Calculated properties

crystal  symmetry  theory  remark  bulk modulus divided by modulus of rigidity  v<sub>l</sub> [km/s]  transverse sound velocity [km/s]  Debye sound velocity v<sub>D</sub> [km/s]  Debye characteristic temperature [K]  κ<sub>min</sub> [W m⁻¹ K⁻¹]
CaNi<sub>6</sub>As<sub>4</sub>  P-6m2, hexagonal  r²SCAN  metallic, and in good metals electrons carry most of the heat  2.66  5.37  2.69  3.02  375  1.0
Ca<sub>2</sub>TiO(PO<sub>4</sub>)<sub>2</sub>  Cc, monoclinic  r²SCAN  -  2.55  6.87  3.48  3.91  517  1.5
Ca<sub>2</sub>Co<sub>3</sub>O<sub>8</sub>  P6<sub>3</sub>mc, hexagonal  r²SCAN+U  -  4.26  6.53  2.76  3.12  411  1.3
Ti<sub>2</sub>CF<sub>2</sub>  P-3m1, trigonal  r²SCAN+rVV10  metallic, and in good metals electrons carry most of the heat  1.61  6.04  3.53  3.91  522  1.5
SrPt<sub>2</sub>GeSi  P4/nmm, tetragonal  r²SCAN  metallic, and in good metals electrons carry most of the heat  3.57  3.91  1.77  1.99  222  0.58
Y<sub>3</sub>RhPt<sub>2</sub>Zn<sub>3</sub>  P-62m, hexagonal  r²SCAN  metallic, and in good metals electrons carry most of the heat  3.30  4.10  1.91  2.15  238  0.61
AuFe$_3$N  Pm$\bar{3}$m  r²SCAN  metallic, and in good metals electrons carry most of the heat  2.27  5.43  2.86  3.20  420  1.2
BaSrSb2  P-62m  r²SCAN+rVV10  -  1.89  3.44  1.92  2.13  186  0.35